DFT results

[HSE06] Ba₃Nb₃O₁₂Sc (R3̄m): volume of the conventional unit cell (hexagonal axes, Z = 3) = 800.3 Å³, volume per atom = 14.04 Å³
[GFN1-xTB (tight binding)] Pb5SeTe4 (R-3m): volume of the conventional unit cell (hexagonal axes) = 877.6 Å³, number of formula units Z = 3
[r2SCAN] B₂Co₃Hf (P6/mmm): volume of the conventional unit cell (Z = 1) = 60.55 Å³
[r2SCAN] HNaO₄Se (P2₁/c): volume of the conventional unit cell = 361.8 Å³, number of atoms in the cell = 28, volume per atom = 12.92 Å³
[r2SCAN] Ba4AgTa3O12 (R-3): volume of the conventional unit cell (hexagonal axes) = 880.8 Å³, number of atoms in the cell = 60
[r2SCAN] Ni2ZnGe (Fm-3m): volume of the conventional unit cell (Z = 4) = 189.5 Å³
[MACE-MPA-0 (machine-learned potential)] LiTaO3 (C2/m): volume of the conventional unit cell = 250.8 Å³, number of formula units Z = 4
[r2SCAN+rVV10] ReTa₄Te₁₀ (Cm): volume of the conventional unit cell (30 atoms) = 804.6 Å³